{"compound": "La2Y", "space_group": "I4/mmm, tetragonal", "system": "spin-orbit: if heavy", "method": "isotropic Eliashberg theory in r²SCAN", "remark": "relaxed again to a volume 9% larger than its try's", "superconducting temperature by isotropic Eliashberg theory in r2SCAN, with any correction for spin-orbit coupling [K]": 11.5}